Simulation summary

When the monoclinic Ca5Zn4 (010) surface (space group C2/m, no. 12) (top layer Ca5Zn4, then Ca5Zn4) is calculated with r2SCAN, the direction-averaged surface stress (tensile positive) is 0.4 N/m.

We ran vdW-DF-cx on rhombohedral WMoSi3C5 (space group R3m, no. 160) (-3% (0001) biaxial strain) and found that its density of electronic states g(E) within roughly 0.2 eV on either side of the Fermi level is 0.374 states/eV per atom.

When Y2Ni3PdGa4 (space group P-4m2) is calculated with r2SCAN, the worst-axis ρ0λ is 25.6 ×10⁻¹⁶ Ω m².

We ran r2SCAN+rVV10 on hexagonal Co(0001) on AgScO2(0001) and found that its shortest nearest-neighbour distance across the interface is 2.52 Å and its interface dipole potential is 1.21 eV.

When monoclinic Ga2TeSeS (space group Cc, no. 9) is calculated with r2SCAN+rVV10 shifted to the HSE06 gap, the refractive index extrapolated to infinite wavelength is 2.67, the clamped-ion dielectric permittivity ε(∞) is 7.13, the n at 589 nm is 2.92, the birefringence in the long-wavelength limit is 0.048, the birefringence at a wavelength of 589 nm is 0.075 and the direct optical absorption onset E_onset at 1 μm⁻¹ is 2.43 eV.

When monoclinic Sr3Pd4In2 (space group C2/m, no. 12) is calculated with r2SCAN, the DOS(EF) is 0.48 per eV per atom.

When CsCd2MnI8 (space group P-1) is calculated with r2SCAN+U+rVV10, the main component Vzz of the EFG tensor at Cs is -6.58 ×10²¹ V/m², the ηQ(Cs) is 0.28, the magnitude of CQ(Cs) is 0.546 MHz, the maximum cesium nuclear quadrupole resonance (NQR) frequency is 0.116 MHz, the main component Vzz of the EFG tensor at Cd is 11.0 ×10²¹ V/m² and the ηQ(Cd) is 0.51.

We ran r2SCAN+DMFT at 600 K with a fixed double counting on antiperovskite Ni3InN (double counting: fixed, bands: r2scan, kelvin: 600) and found that its proportion of states on the magnetic ions at the poorer edge of the DMFT band gap, defined as 0 if the gap is absent or set by a broad band is 0.00 %.

We ran r2SCAN on hexagonal MgIrB (space group P6_222, no. 180) and found that its main component Vzz of the EFG tensor at B is 1.19 ×10²¹ V/m², its ηQ(B) is 0.49, its magnitude of CQ(B) is 1.17 MHz and its maximum boron nuclear quadrupole resonance (NQR) frequency is 0.605 MHz.

We ran LDA (VWN) on tetragonal ScCo2Ga2 (space group I4/mmm, no. 139) (same cell size and shape as YCo2Ga2) and found that its density of electronic states g(E) within roughly 0.2 eV on either side of the Fermi level is 0.642 states/eV per atom.

We ran r2SCAN+SOC on orthorhombic CuHgSeCl (space group Pbam, no. 55) and found that its energy separation of the spin-split valence bands is 0.00 meV, its linear spin-splitting coefficient for holes is 0.00 eV Å, its magnitude of the conduction-band spin splitting is 0.00 meV and its conduction band spin splitting parameter αc is 0.00 eV Å.

When hole carriers in trigonal mercuric oxide (space group P3_221, no. 154) is calculated with HSE06+SOC, the Seebeck coefficient at 600 K and a carrier concentration of 1e+18 cm⁻³ is 778 uV/K, the Seebeck coefficient at 600 K and a carrier concentration of 1e+19 cm⁻³ is 580 uV/K, the Seebeck coefficient at 600 K and a carrier concentration of 1e+20 cm⁻³ is 383 uV/K and the Seebeck coefficient at 600 K and a carrier concentration of 1e+21 cm⁻³ is 194 uV/K.